When hexagonal C(0001) on top of Ta2O5(100) is calculated with r²SCAN+rVV10, the minimum distance across the interface d_min is 2.83 angstrom and the interface dipole potential step ΔV is -0.41 eV.
When rhombohedral SnCrS3 (R-3) is calculated with r²SCAN+rVV10 and HSE06, the low-frequency dielectric constant is 15.4.
We ran r²SCAN with HSE06 band edges on a vacancy on the O sublattice (V_{O}) in orthorhombic Sn3GeO8 (Immm) (Wyckoff position 8m at (0.27, 0, 0.19), chemical-potential limit giving the lowest defect formation energy) and found that its formation energy for E_F in the middle of the band gap is -0.33 eV.
We ran r2SCAN on monoclinic Ho2Te4O11 (C2/c) (T = 600 K) and found that its median v_g (heat carriers, lowest-κ direction) is 1.5 km/s and its median relaxation time of heat-carrying phonons along the lowest-κ direction is 6.3 ps.
When orthorhombic MnRb2S2 (Ibam) is calculated with r²SCAN+rVV10, the Rb-site V_zz is -2.98 ×10²¹ V/m², the η_Q(Rb) is 0.18, the absolute value of the nuclear quadrupole coupling constant of rubidium is 9.61 MHz, the highest-frequency Rb NQR line is 4.83 MHz, the Mn-site V_zz is -1.97 ×10²¹ V/m² and the η_Q(Mn) is 0.04.
When GdNbO4 (P2/c) is calculated with r2SCAN, the single-crystal elastic constant C11 is 306 GPa, the single-crystal elastic constant C12 is 103 GPa, the single-crystal elastic constant C13 is 127 GPa, the single-crystal elastic constant C22 is 212 GPa, the single-crystal elastic constant C23 is 102 GPa and the single-crystal elastic constant C33 is 287 GPa.
When monoclinic WTlBr3Cl3 (Cm) is calculated with r²SCAN+U+rVV10, the m_e* (DOS) is 2.1 m₀, the effective density of states for electrons at T = 300 K is 7.4e+19 cm⁻³, the energy distance to the next-lowest conduction band with the same spin orientation is 0.07 eV, the hole effective mass is 1.8 m₀, the hole DOS mass m_dh is 1.8 m₀ and the valence band effective density of states N_v at 300 K is 5.9e+19 cm⁻³.
When tetragonal SnFe7 (I4/mmm) (lattice fixed to that of Fe7Ge) is calculated with PBEsol+DMFT, the maximum long-time d-shell magnetic moment in the paramagnetic phase is 1.577 μB, the largest equal-time local magnetic moment of any d shell is 2.289 μB and the ratio of the quasiparticle effective mass to the band mass is 3.600.
When monoclinic TeS2 (C2) (T = 300 K) is calculated with r²SCAN+rVV10, the single-grain lattice thermal conductivity κ_l (a axis, 100 nm grain) is 0.71 W/m·K, the single-grain lattice thermal conductivity κ_l (b axis, 100 nm grain) is 1.6 W/m·K and the single-grain lattice thermal conductivity κ_l (c axis, 100 nm grain) is 3.2 W/m·K.
When tetragonal InY2Ca (P4/mmm) is calculated with r2SCAN, the Re(ε) at 633 nm is -6.3 and the imaginary part of the dielectric function at 633 nm is 12.
We ran r²SCAN+rVV10 on monoclinic Bi2AgBa2 (C2/m) and found that its average volume per atom is 36.5 Å³/atom.
We ran r²SCAN with HSE06 band edges on a vacancy on the O sublattice (V_{O}) in CaFe2O4-type Sc2SrO4 (4c site (0.07, 0.25, 0.57)) (remark: further charges may be stable) and found that its ZPL position for hole capture by a center of charge +1 is 3.06 eV, its reorganisation energy λ for hole capture by a centre of charge +1 is 0.98 eV, its mean phonon energy ħω for hole capture at q = +1 is 56 meV, its Huang–Rhys factor S (lower bound, hole capture, q = +1) is 17.3, its ΔE_b (classical, nonradiative hole capture, q = +1) is 1.12 eV and its emission peak energy for radiative hole capture in charge state +1 is 2.09 eV.
When monoclinic Bi2Pt3Te2 (C2/m) is calculated with r2SCAN, the electronic DOS at the Fermi energy is 0.51 per eV per atom.
When rhombohedral Cu2IrSr (R3m) is calculated with r2SCAN, the plasma energy is 4.15 eV, the root mean square (RMS) electron velocity on the Fermi surface is 5.64 ×10⁵ m/s, the ρ·λ is 16.9 ×10⁻¹⁶ Ω m², the ω_p,min is 2.66 eV, the Drude plasma energy (maximum over directions) is 4.73 eV and the product of resistivity and electron mean free path along the most favourable axis is 12.7 ×10⁻¹⁶ Ω m².
We ran r²SCAN+rVV10 on triclinic C14H22Cl4N4 (P-1) and found that its single-crystal elastic constant C45 is 0.0 GPa, its single-crystal elastic constant C46 is 4.1 GPa and its single-crystal elastic constant C56 is -1.3 GPa.
We ran r²SCAN+U on monoclinic NiMg2O3 (C2/m) and found that its single-crystal elastic constant C11 is 355 GPa, its single-crystal elastic constant C12 is 97.9 GPa, its single-crystal elastic constant C13 is 92.4 GPa, its single-crystal elastic constant C22 is 355 GPa, its single-crystal elastic constant C23 is 92.5 GPa and its single-crystal elastic constant C33 is 355 GPa.
When In2Te3 (Imm2) is calculated with r²SCAN+rVV10, the modulus of rigidity is 13.7 GPa, the elastic modulus is 34.8 GPa, the Poisson ratio (ν) is 0.27, the density ρ is 5.65 g/cm3, the B is 24.7 GPa and the universal anisotropic index is 1.3. As measured, In2Te3 (β, F-43m) has a density of 5.73 g/cm³ (300 K).
We ran r2SCAN on the (30-34) hexagonal Al4Zr5 surface (P6_3/mcm) and found that its surface energy σ is 1.84 J m⁻².
We ran r2SCAN on EuMnSbF (P4/nmm) and found that its 1D u_rms(Eu) at 298 K is 0.103 angstrom, its 1D u_rms(Mn) at 298 K is 0.103 angstrom, its 1D u_rms(Sb) at 298 K is 0.096 angstrom and its 1D u_rms(F) at 298 K is 0.110 angstrom.
We ran r2SCAN on SrPt2Zn2 (I4/mmm) and found that its bulk modulus B_0 is 100 GPa.
When orthorhombic SnPd2 (Pnma) is calculated with r2SCAN, the modulus of rigidity is 22.0 GPa, the elastic modulus is 62.8 GPa, the Poisson ratio (ν) is 0.43, the density ρ is 10.9 g/cm3, the B is 141 GPa and the universal anisotropic index is 1.9. Experiment gives it a density of 11.08 g/cm³ (paolovite, calculated from cell, X-ray).
When HgTiO3 (R-3c) is calculated with HSE06, the computed E_g^dir is 2.79 eV, the computed SOC-corrected band gap is 2.73 eV and the computed min. direct gap (incl. SOC) is 2.73 eV.
When tetragonal AuAs2P (I-42d) is calculated with r²SCAN+rVV10, the density ρ is 7.04 g/cm3, the formation energy with respect to competing phases is 212 meV/atom, the cohesive energy is 3.22 eV atom⁻¹ and the density of states at the Fermi level is 0.05 per eV per atom.
We ran r²SCAN+rVV10 on MgH10As4O16 (P-1) and found that its average QTAIM charge of Mg is 1.78 e, its average QTAIM charge of H is 0.66 e, its average QTAIM charge of As is 2.86 e and its average QTAIM charge of O is -1.24 e.